Calculated properties

V₆CoSn in Pm3̄ / r2SCAN with spin–orbit coupling / μ_orb of V (spins ∥ c): -0.005 μ_B / μ_orb of Co (spins ∥ c): 0.052 μ_B / V orbital moment for magnetization along the b axis: -0.007 μ_B / Co orbital moment for magnetization along the b axis: 0.051 μ_B
AgCr₄SnSe₈ in F4̄3m / r2SCAN with spin–orbit coupling / orbital magnetic moment of silver with spins along the a axis: 0.004 μ_B / orbital magnetic moment of chromium with spins along the a axis: -0.006 μ_B
Ta₃Fe₃N in Fd3̄m / r2SCAN with spin–orbit coupling / orbital magnetic moment of tantalum with spins along the a axis: 0.019 μ_B
Tl₂CuCrS₄ in Fddd / r2SCAN with spin–orbit coupling / orbital magnetic moment of copper with spins along the a axis: 0.011 μ_B / orbital magnetic moment of chromium with spins along the a axis: -0.006 μ_B / Cu orbital moment for magnetization along the b axis: 0.008 μ_B
HfMo₃Fe₈ in P3m1 / r2SCAN with spin–orbit coupling / μ_orb of Hf (spins ∥ c): -0.010 μ_B
Cs₂VCl₆ in I4/mmm / r2SCAN with spin–orbit coupling / orbital magnetic moment of vanadium with spins along the a axis: -0.007 μ_B / μ_orb of V (spins ∥ c): -0.027 μ_B
RaCrF₄ in I4/mcm / r2SCAN with spin–orbit coupling / orbital magnetic moment of chromium with spins along the a axis: -0.022 μ_B
CuMoO₃F₂ in P2₁/m / r2SCAN with spin–orbit coupling / orbital moment μ_L of Cu with magnetisation parallel to [1 0 2̄]: 0.032 μ_B / Cu orbital moment for magnetization along the b axis: 0.054 μ_B